Calculated properties

KNaTeO3·3H2O (P31c) by r2SCAN shifted to the HSE06 gap → direct absorption onset at α = 1 μm⁻¹ 5.89 eV, calculated energy difference ΔE (absorption onset minus band gap) 0.43 eV, direct absorption onset at α = 10 μm⁻¹ 6.04 eV, coefficient of direct absorption for 589 nm light 0.00 per μm, ideal PCE at 0.5 μm absorber thickness (direct transitions only) 0.0 %
monoclinic TiVS4 (P2/m, no. 10) by r2SCAN+D3(BJ) → bulk modulus 43 GPa
scheelite-type ScVO4 (I41/a), (001) surface, ending in 2 O over ScV by r²SCAN → directionally averaged tensile surface stress 2.3 N/m
monoclinic AgZnPO4 (P21/c, no. 14) by r²SCAN → Ag 4d electron count per atom (filled states) 9.9, barycentre of the filled part of the Ag 4d band referenced to the valence band edge E_v -1.42 eV, Zn 3d electron count per atom (filled states) 9.9, barycentre of the filled part of the Zn 3d band referenced to the valence band edge E_v -4.76 eV, P 3p electron count per atom (filled states) 1.1, barycentre of the filled part of the P 3p band referenced to the valence band edge E_v -6.05 eV
RbTl(SO4)2 (R32), electrons by HSE06+SOC → thermopower S with 1e+18 carriers/cm³ at 300 K -543 μV/K, thermopower S with 1e+19 carriers/cm³ at 300 K -347 μV/K, thermopower S with 1e+20 carriers/cm³ at 300 K -164 μV/K, thermopower S with 1e+21 carriers/cm³ at 300 K -33 μV/K
Hf4Se3Te5, 2D sheet by r²SCAN → VBM depth below vacuum 4.91 eV
monoclinic LaMg3Rh (P21/m, no. 11) by r²SCAN → Im ε_inter at ħω = 3 eV 10, Im ε_inter at ħω = 5 eV 4.5
GaAl2P3 (Cc) by r²SCAN → r2SCAN-BTE κ_l ∥ a at 300 K 38.48 W/(m K), κ_L along b at 300 K (r2SCAN, phonon BTE) 35.44 W/(m K), c-axis phonon thermal conductivity κ_ph at T = 300 K (Boltzmann transport equation, r²SCAN meta-GGA) 40.09 W/(m K), cutoff MFP giving half of the total lattice thermal conductivity at 300 K by the BTE with the r2SCAN meta-GGA 376.7 nm, average lattice thermal conductivity κ_L at 300 K without isotope scattering (Boltzmann transport equation, r2SCAN) 38.74 W/(m K), r2SCAN BTE 4ph share of heat-carrying phonon scattering at T = 300 K 4.8 %
orthorhombic Pd2ZrSi (Cmcm, no. 63) by r²SCAN → DOS at E_F 0.57 per eV per atom
monoclinic TlEr3Te2 (C2/m, no. 12), temperature: 300 by r2SCAN+rVV10 → r2SCAN BTE 4ph share of heat-carrying phonon scattering at T = 300 K 10.3 %, cutoff MFP giving half of the total lattice thermal conductivity at 300 K by the BTE with the r2SCAN meta-GGA 36.2 nm
rhombohedral Ta2MnCo3 (R-3m, no. 166), (01-12)-oriented surface by r²SCAN → surface energy σ 2.78 J/m²
C15 NbCo2 by r2SCAN+rVV10 → Nb spin magnetic moment m_s 0.28 Bohr magnetons, Co spin magnetic moment m_s 1.59 Bohr magnetons
orthorhombic VRuPtPd (Pmmm, no. 47), cell parameters taken from TaRuPtPd by HSE06 → lowest Γ-point phonon frequency excluding acoustic modes (imaginary reported as negative) -108.7 cm^-1
orthorhombic BaSi2O5, (210)-oriented surface, terminated by half a plane of O over O and Ba by r²SCAN → vertical relaxation of surface oxygen (negative towards the centre of the slab) -0.10 Å
hexagonal CaNiZn (P63/mmc, no. 194) by r²SCAN → Ni 3d electron count per atom (filled states) 9.2, centre of gravity of the occupied Ni 3d states with respect to the Fermi energy -1.42 eV, Zn 3d electron count per atom (filled states) 10, centre of gravity of the occupied Zn 3d states with respect to the Fermi energy -7.33 eV
Eu2PdH4 (Pnma) by r²SCAN → average net Bader charge per Eu atom 1.36 e, average net Bader charge per Pd atom -0.61 e, average net Bader charge per H atom -0.53 e